[DFT-r2SCAN] cubic Na3TlSnSe4 (P-43m, no. 215): cell volume V = 320.7 Å³, number of atoms in the cell = 9, volume per atom = 35.63 Å³
[PET-OMat-S (machine-learned potential)] Ca2Ag (I4/mcm): cell volume V = 376.7 Å³, number of formula units Z = 4